| Formula | Symmetry | Method | Volume of the conventional unit cell (20 atoms) [Å³] |
|---|---|---|---|
| Bi1 Na1 P2 S6 | Pc, #7 | r2SCAN+rVV10 | 443.6 |